PET-OMat-S (machine-learned potential) predicts that Al-site Hg (site 2 of 2) in Ga₃Al₄N₇ in No. 12 (1 of 16 replaced) has an energy of substitution of 7.71 eV. PET-OMat-S (machine-learned potential) gives Bi-site Ir (site 2 of 2) in GeBi₄Te₇ in No. 164 (1 of 12 replaced) (remark: doubtful: it includes the strain energy of another functional's geometry) an energy of substitution of 0.87 eV. PET-OMat-S (machine-learned potential) predicts that In-site Zn (next to 2 Ir) in SrIrIn₄ in No. 51 (1 of 16 replaced) has an energy of substitution of -0.19 eV. MACE-MPA-0 (machine-learned potential) predicts that Ag substituting for Cu (site 1 of 3) in Ca3Cu4 in R-3 (1 in 16) has an energy of substitution of -0.28 eV. DFT (PBEsol) gives Si-site Ge in Ti₆GaSi in No. 187 (1 of 6 replaced) an energy of substitution of 0.17 eV. PBEsol+D3(BJ) predicts that Se-site Cl in Cd₄AsSe₂I in No. 121 (1 of 8 replaced) (remark: doubtful: it includes the strain energy of another functional's geometry) has an energy of substitution of 0.28 eV. DFT (r2SCAN) predicts that Se-site P (site 1 of 8) in TlSbSe₂ in No. 1 (1 of 16 replaced) has an energy of substitution of 1.72 eV. vdW-DF-C09 gives Ca-site Y (next to 10 Ag and 8 Zn) in Ca₂Ag₅Zn₅ in No. 47 (1 of 4 replaced) (remark: doubtful: it includes the strain energy of another functional's geometry) an energy of substitution of -0.16 eV. MACE-MPA-0 (machine-learned potential) predicts that Au substituting for Pd in Pt5Pd3 in R-3m (1 in 12) has an energy of substitution of 0.24 eV. r2SCAN+SOC gives Sn substituting for Al (site 3 of 4) in Al4Hf2ZrC6 in R3m (1 in 16) (remark: doubtful: it includes the strain energy of another functional's geometry) an energy of substitution of 2.11 eV. MACE-MPA-0 (machine-learned potential) predicts that In substituting for Ti (3-fold site) in Ti2Mo2S7Te in P3m1 (1 in 8) (remark: doubtful: it includes the strain energy of another functional's geometry) has an energy of substitution of 3.03 eV. DFT (r2SCAN) predicts that Al-site Zn in YAg₈Al₄ in No. 12 (1 of 8 replaced) has an energy of substitution of 0.22 eV. vdW-DF2 gives Zn-site Bi (site 4 of 5) in 15R-ZnS in No. 160 (1 of 15 replaced) (remark: doubtful: it includes the strain energy of another functional's geometry) an energy of substitution of 3.14 eV. DFT (PBEsol) gives Ba-site Rb in laurionite-type BaHOI (1 of 8 replaced) an energy of substitution of 4.32 eV. MACE-MPA-0 (machine-learned potential) gives O substituting for Cl in K2SCl6 in Fm-3m (1 in 24) an energy of substitution of -1.36 eV. DFT (r2SCAN) predicts that Cu-site Zn in CuSbF₆ in No. 163 (1 of 6 replaced) has an energy of substitution of -1.62 eV. SevenNet-l3i5 (machine-learned potential) predicts that Cu-site Ni in stannite-type Cu₂HgSiTe₄ (1 of 10 replaced) has an energy of substitution of 0.32 eV. optB88-vdW predicts that Pt substituting for Pd in MgPd2Cu in P4/mmm (1 in 16) (remark: doubtful: it includes the strain energy of another functional's geometry) has an energy of substitution of -0.19 eV. BEEF-vdW predicts that Se-site Br (6-fold site) in Nb₆SnSe₈ in No. 147 (1 of 16 replaced) (remark: doubtful: it includes the strain energy of another functional's geometry) has an energy of substitution of 1.14 eV. DFT (PBEsol) gives Ca-site Sc in Ca₂Pt₃CuGa₄ in No. 115 (1 of 8 replaced) an energy of substitution of 0.22 eV. BEEF-vdW gives Al-site Si in TiTa₂AlC₂ in No. 194 (1 of 8 replaced) (remark: doubtful: it includes the strain energy of another functional's geometry) an energy of substitution of 0.23 eV. vdW-DF2 predicts that N-site Ge in MgCN₂ in No. 166 (1 of 32 replaced) (remark: doubtful: it includes the strain energy of another functional's geometry) has an energy of substitution of 6.37 eV. DFT (PBEsol) gives Se-site Te in BaAg₂SnS₂Se₂ in No. 5 (1 of 8 replaced) an energy of substitution of 0.57 eV. DFT (r2SCAN) gives Ga-site Sn (next to 8 Ga and 4 Hf) in ordered Hf₀.₅Zr₀.₅Ga₃ in No. 123 (1 of 24 replaced) (remark: doubtful) an energy of substitution of 1.17 eV. hybrid DFT (HSE06) gives Si-site Ir (site 1 of 3) in β′-Mg₉Si₅ (1 of 10 replaced) an energy of substitution of 0.31 eV. mBEEF gives Se-site P in InSbSe₂ in No. 166 (1 of 14 replaced) (remark: doubtful: it includes the strain energy of another functional's geometry) an energy of substitution of 0.85 eV. DFT (r2SCAN) gives Ni-site Co in Ta₅Ni₄P₄ in No. 2 (1 of 8 replaced) an energy of substitution of 0.36 eV. optPBE-vdW gives Ba-site La in Ba₄SrAu₂O₈ in No. 139 (1 of 12 replaced) (remark: doubtful: it includes the strain energy of another functional's geometry) an energy of substitution of -1.66 eV. DFT (r2SCAN) predicts that W-site Cd in MnP-type WP (1 of 16 replaced) has an energy of substitution of 2.42 eV. hybrid DFT (HSE06) predicts that Pt-site Li (next to 3 Pt and 3 Te) in Pt₂Te₃ in No. 12 (1 of 12 replaced) (remark: doubtful: it includes the strain energy of another functional's geometry) has an energy of substitution of 1.00 eV. DFT (PBEsol) gives W-site Zn in WAl₅ in No. 182 (1 of 8 replaced) (remark: doubtful) an energy of substitution of 2.09 eV. DFT (r2SCAN) predicts that vanadium-site Ni (site 3 of 3) in VWN₂ in No. 156 (1 of 12 replaced) has an energy of substitution of 3.39 eV.